Calculated properties

At the HSE06+BSE level, La2GeMoO8 (space group #82) (remark: doubtful) shows a ground-state direct-exciton binding energy of 0.957 eV and a refractive index at λ = 589 nm from the Bethe–Salpeter equation of 2.111.
According to G0W0+BSE, MgGaF5 (space group #15) (under biaxial strain of -2.4% in the (100) plane) has a ground-state direct-exciton binding energy of 1.940 eV, an EX (lowest bright state) of 9.153 eV and a refractive index at λ = 589 nm from the Bethe–Salpeter equation of 1.411.